Computed values

* As<sub>2</sub>Mg [P4<sub>1</sub>2<sub>1</sub>2]: hybrid DFT (HSE06) theoretical VBM–CBM gap 1.8 eV
* S<sub>4</sub>SnThTl<sub>2</sub> [P2/m]: DSH theoretical VBM–CBM gap 1.6 eV
* C<sub>2</sub>H<sub>10</sub>Cl<sub>4</sub>CuN<sub>2</sub> [P2<sub>1</sub>/c]: hybrid DFT (HSE06) theoretical VBM–CBM gap 2.7 eV
* beta-GeSe<sub>2</sub> [P2<sub>1</sub>/c]: hybrid DFT (HSE06) theoretical VBM–CBM gap 2.4 eV [expt.: band gap = 2.5 eV (crystalline)]
* Se<sub>2</sub>Ta<sub>2</sub>Te<sub>4</sub>W [P3m1]: hybrid DFT (HSE06) theoretical VBM–CBM gap 0.0 eV
* Ba<sub>2</sub>BiInS<sub>5</sub> [Cmc2<sub>1</sub>], on the r2SCAN+rVV10 structure: hybrid DFT (HSE06) theoretical VBM–CBM gap 2.3 eV [expt.: band gap = 1.55 eV]
* Br<sub>8</sub>LiMn<sub>3</sub> [R-3m]: r2SCAN+U+rVV10 theoretical VBM–CBM gap 0.0 eV
* Al<sub>2</sub>AsB<sub>3</sub>P<sub>4</sub> [R3m], -1% biaxial strain in the (0001) plane: hybrid DFT (HSE06) theoretical VBM–CBM gap 0.9 eV
* Br<sub>5</sub>ClRb<sub>2</sub>Te [I4]: hybrid DFT (HSE06) theoretical VBM–CBM gap 2.7 eV
* Cl<sub>6</sub>IrPbRb [P-31c]: r2SCAN+rVV10 theoretical VBM–CBM gap 2.2 eV
* Pt<sub>4</sub>Sc<sub>3</sub>Sn<sub>4</sub> [Immm]: DFT (r2SCAN) theoretical VBM–CBM gap 0.0 eV
* K<sub>2</sub>O<sub>4</sub>Os [C2/m]: DFT (r2SCAN) theoretical VBM–CBM gap 1.2 eV